Simulation summary

| compound | space group | case | theory | remark | result |
|---|---|---|---|---|---|
| ThY₃SbO₅ | Imm2, orthorhombic | (013) slab | r2SCAN | - | surface energy 0.89 J/m² |
| ZrRuIrIn | F-43m | - | r2SCAN | - | wavelength (dip in reflectance) 490 nm; reflectance (dip in reflectance) 42 % |
| Pt₇Rh₄Mo | P-1, triclinic | - | r2SCAN | - | resistivity times mean free path along worst axis 9.68 ×10⁻¹⁶ Ω m² |
| NbAl₃–β-Ga₂O₃ (001) interface | - | - | r2SCAN with HSE06 band edges | this method failed its lab check | electron barrier -0.14 eV; hole barrier 4.32 eV |
| V₆C₂N | P-31m, trigonal | - | r2SCAN | - | shear modulus 147 GPa; Young's modulus 373 GPa |
| BaSi₂O₂N₂ | Pbcn, orthorhombic | valence-band holes | HSE06 + spin-orbit coupling | - | Seebeck coefficient at 300 K (doping 1e+18 per cm³) 581 μV/K; Seebeck coefficient at 300 K (doping 1e+19 per cm³) 384 μV/K; Seebeck coefficient at 300 K (doping 1e+20 per cm³) 196 μV/K; Seebeck coefficient at 300 K (doping 1e+21 per cm³) 69 μV/K |
| InAu₆ | P4/mmm, tetragonal | - | r2SCAN | - | lattice constant a 4.074 Å; lattice constant c 8.164 Å |
| Eu(NH3)2Cl2 | C2/m | - | r2SCAN+rVV10 | - | energy above hull 0.0 meV/atom; cohesive energy 3.64 eV/atom; density 2.59 g/cm³ |
| Fe2In2O7 | Fd-3m | - | r2SCAN | - | mean spins with what they induce (Fe) 3.97 μB |
| Ag₂Rb₂SeTe | P-6m2, hexagonal | (10-10) in-plane biaxial strain of -2% | r2SCAN+SOC | - | energy relative to the unstrained cell 4.104 meV/atom; mean in-plane stress, positive in tension -1.054 GPa |
| Pd₅MnMg₄ | P4/mmm, tetragonal | - | LDA | not the ground state; doubtful | density of states within about 0.2 eV of the Fermi level 0.352 states/eV per atom |
| Mo₄V₅Nb₂ | P-1, triclinic | - | r2SCAN | - | states at the Fermi level 0.98 per eV per atom |